Simulation summary

HSE06, on the structure from r2SCAN+U, of the electrons alone, at long wavelengths predicts that iron(III) tantalate (No. 109) has a birefringence Δn of 0.104 and a RI of 2.287.